DFT results

Crystal & Space group & System & Theory & Remark & Static permittivity & expt. \\
\hline
Na2LiZr3Rh3Sn3 & Imm2 & - & DFT-PBEsol & - & 29.1 & - \\
HoMoO4Br & P-1, no. 2 & - & DFT-r2SCAN & - & 10.1 & - \\
RbSmP$_{4}$O$_{12}$ & C2/c, #15 & - & DFT-r2SCAN & - & 7.0 & - \\
CdAl2SeTe3 & P1 & +3% uniaxial strain along [010] & DFT-r2SCAN & - & 9.5 & - \\
RbK2TbV2O8 & P-3m1, no. 164 & - & DFT-r2SCAN & - & 10.4 & - \\
Cu4TiTe4 & I-42m & +1.5% uniaxial strain along [110], other dimensions held & DFT-PBEsol & doubtful & 14.2 & - \\
K$_{2}$Ba$_{2}$BiSb & P$\bar{4}$m2, #115 & -1.5% isotropic strain within the (100) plane & DFT-PBEsol & doubtful & 9.9 & - \\
Sr2AlO3H & I4mm & - & DFT-r2SCAN & - & 11.2 & - \\
In$_{3}$GaTeS$_{3}$ & Pm, #6 & - & DFT-PBEsol & doubtful & 25.0 & - \\
Ga$_{4}$B$_{6}$O$_{15}$ & R3, #146 & - & DFT-r2SCAN & - & 6.2 & - \\
Sm2OSeF2 & P63/m & - & DFT-r2SCAN & - & 13.3 & - \\
Sr2ZnS3 & Pnma & - & DFT-r2SCAN & - & 11.9 & - \\
Sc$_{2}$GaAl$_{2}$N$_{5}$ & I$\bar{4}$m2, #119 & - & DFT-r2SCAN & - & 10.6 & - \\
RbBrF$_{2}$ & R$\bar{3}$m, #166 & -0.75% isotropic strain within the (0001) plane & r²SCAN+D3(BJ) & - & 5.0 & - \\
MgSc$_{2}$SnO$_{6}$ & R3, #146 & - & DFT-PBEsol & - & 14.8 & - \\
BaTi$_{2}$O$_{5}$ & Pnma, #62 & - & DFT-r2SCAN & - & 18.8 & BaTi2O5 (C2): static permittivity = 163 (ceramic, 213 K, at 1 MHz) \\
ordered Hg$_{0.5}$Cd$_{0.5}$S & P3m1, #156 & - & r²SCAN and r²SCAN+rVV10 & - & 13.6 & - \\